the strontium copper oxide SrCu₃O₄ (space group #65) (at 600 K) was studied in DFT (r2SCAN), where its median speed (heat carriers along the best direction) equals 2.8 km/s and its median lifetime (heat carriers along the best direction) equals 1.2 ps.
BaNi2S4 (space group P21/m) (at 300 K) was studied in DFT (r2SCAN), where its median speed (heat carriers along the best direction) equals 1.6 km/s and its median lifetime (heat carriers along the best direction) equals 12 ps.
Within r2SCAN+rVV10, CrSbS4 (space group C2/m) (at 300 K) is found to have a median speed (heat carriers along the worst direction) of 1.5 km/s and a median lifetime (heat carriers along the worst direction) of 87 ps.
YZnSbO (space group #129) (at 600 K) was studied in DFT (r2SCAN), where its median speed (heat carriers along the worst direction) equals 2.0 km/s and its median lifetime (heat carriers along the worst direction) equals 12 ps.
the bismuth magnesium iridium oxide BiMg₂IrO₈ (space group #65) (at 300 K) was studied in DFT (r2SCAN), where its median speed (heat carriers along the worst direction) equals 1.9 km/s and its median lifetime (heat carriers along the worst direction) equals 21 ps.
CaFe2O4-type BaDy₂O₄ (at 600 K) was studied in DFT (r2SCAN), where its median speed (heat carriers along the worst direction) equals 2.0 km/s and its median lifetime (heat carriers along the worst direction) equals 11 ps.
Within DFT (r2SCAN), the potassium lutetium sulfide KLuS₂ (space group #166) (at 600 K) is found to have a median speed (heat carriers along the best direction) of 1.6 km/s and a median lifetime (heat carriers along the best direction) of 5.1 ps.
Sr₃CaMn₂O₅S₂ (space group #119) (at 300 K) was studied in DFT (r2SCAN), where its median speed (heat carriers along the best direction) equals 2.3 km/s and its median lifetime (heat carriers along the best direction) equals 5.2 ps.
ordered Mg₀.₅Cd₀.₅O (space group #8) (at 600 K) was studied in DFT (r2SCAN), where its median speed (heat carriers along the best direction) equals 2.5 km/s and its median lifetime (heat carriers along the best direction) equals 4.9 ps.
KGa(SeO₃)₂ (space group #62) (at 300 K) was studied in DFT (r2SCAN), where its median speed (heat carriers along the worst direction) equals 1.6 km/s and its median lifetime (heat carriers along the worst direction) equals 9.0 ps.
the strontium aluminum phosphide Sr₃AlP₃ (space group #62) (at 300 K) was studied in r2SCAN+rVV10, where its median speed (heat carriers along the worst direction) equals 2.2 km/s and its median lifetime (heat carriers along the worst direction) equals 18 ps.
Within DFT (r2SCAN), the aluminum vanadium molybdenum oxide AlVMoO₇ (space group #62) (at 600 K) is found to have a median speed (heat carriers along the worst direction) of 1.5 km/s and a median lifetime (heat carriers along the worst direction) of 0.91 ps.
Within DFT (r2SCAN), LaGaOS₂ (space group #29) (at 300 K) is found to have a median speed (heat carriers along the worst direction) of 1.8 km/s and a median lifetime (heat carriers along the worst direction) of 49 ps.
Ca₁₀(PO₄)₆Se (space group #147) (at 300 K) was studied in DFT (r2SCAN), where its median speed (heat carriers) equals 2.6 km/s.
Within DFT (r2SCAN), CsSb(PO₄)₂ (space group #147) (at 300 K) is found to have a median speed (heat carriers along the best direction) of 1.8 km/s and a median lifetime (heat carriers along the best direction) of 4.2 ps.
Within r2SCAN+rVV10, the titanium selenide TiSe₅ (space group #63) (at 300 K) is found to have a median speed (heat carriers along the worst direction) of 1.8 km/s and a median lifetime (heat carriers along the worst direction) of 38 ps.
Within r2SCAN+rVV10, BaGeSiS4 (space group P21/m) (at 600 K) is found to have a median speed (heat carriers along the worst direction) of 1.7 km/s and a median lifetime (heat carriers along the worst direction) of 8.7 ps.
RhSbSe₄ (space group #12) (at 300 K) was studied in r2SCAN+rVV10, where its median speed (heat carriers along the best direction) equals 2.1 km/s and its median lifetime (heat carriers along the best direction) equals 24 ps.
α-GeS (at 600 K) was studied in r2SCAN+rVV10, where its median speed (heat carriers along the best direction) equals 1.9 km/s and its median lifetime (heat carriers along the best direction) equals 4.4 ps.
orthorhombic LiCuVO₄ (at 300 K) was studied in DFT (r2SCAN), where its median speed (heat carriers along the best direction) equals 2.9 km/s and its median lifetime (heat carriers along the best direction) equals 3.4 ps.
BaAu₂(SO₄)₄ (space group #12) (at 300 K) was studied in DFT (r2SCAN), where its median speed (heat carriers) equals 1.8 km/s.
Within DFT (r2SCAN), the cesium scandium sulfide CsSc₅S₈ (space group #12) (at 300 K) is found to have a median speed (heat carriers along the best direction) of 1.8 km/s and a median lifetime (heat carriers along the best direction) of 3.4 ps.
the cesium vanadium oxide CsV₃O₈ (space group #11) (at 300 K) was studied in DFT (r2SCAN), where its median speed (heat carriers along the worst direction) equals 1.4 km/s and its median lifetime (heat carriers along the worst direction) equals 10 ps.
Within r2SCAN+rVV10, GeSeS (space group Pmm2) (at 300 K) is found to have a median speed (heat carriers along the best direction) of 3.8 km/s and a median lifetime (heat carriers along the best direction) of 11 ps.